With r2SCAN, we obtain for Cu3Ge18O32 (space group Cm) a lowest plasma frequency of any direction of 0.50 eV, a highest plasma frequency of any direction of 2.67 eV, a plasma frequency along a of 0.50 eV, a plasma frequency along b of 2.67 eV, a plasma frequency along c of 1.83 eV and a root-mean-square Fermi velocity of 5.38 10⁵ m/s.